At the r2SCAN meta-GGA level, Ge1 Ni27 Si26 (Pm-3m, no. 221) shows a volume of the conventional unit cell (54 atoms) of 595.6 Å³. At the HSE06 hybrid DFT level, Ag1 Cu1 Sn8 (C222, no. 21) shows a unit cell volume of 495.8 Å³ and a number of atoms in the cell of 20. At the GGA-PBEsol level, Na1 Sn1 (P4/mmm, no. 123) shows a cell volume of 50.51 Å³ and a number of formula units Z of 1. At the r2SCAN meta-GGA level, Fe6 Ge1 Zn1 (P-6m2, no. 187) shows a unit cell volume of 97.52 Å³, a number of formula units Z of 1 and a volume per atom of 12.19 Å³. At the MS1 level, Al1 Pd1 (P2_13, no. 198) shows a conventional cell volume (8 atoms) of 114.5 Å³. At the rev-vdW-DF2 level, Mo2WAl9 (Fmmm) shows a conventional cell volume of 724.7 Å³ and a number of atoms in the cell of 48. At the r2SCAN meta-GGA level, Na2CaTeS4 (Imma) shows a unit cell volume (32 atoms) of 722.2 Å³ and a volume per atom of 22.57 Å³. At the r²SCAN+U level, Ba1 Cl1 Mn1 O2 (Cmcm, no. 63) shows a conventional cell volume (Z = 4) of 413.6 Å³ and a volume per atom of 20.68 Å³. At the vdW-DF2 level, Al1 B2 P3 (Cmc2_1, no. 36) shows a volume of the conventional unit cell of 370.5 Å³, a number of atoms in the cell of 24 and a volume per atom of 15.44 Å³. At the r2SCAN meta-GGA level, KHgPb (P63/mmc) shows a volume of the unit cell of 188.0 Å³ and a number of atoms in the cell of 6. At the LAK level, beryl (Be3Al2Si6O18) shows a cell volume (Z = 2) of 678.0 Å³. According to rev-vdW-DF2, S3 Se1 Sn4 (Pm, no. 6) has a volume of the unit cell of 202.5 Å³ and a number of formula units Z of 1.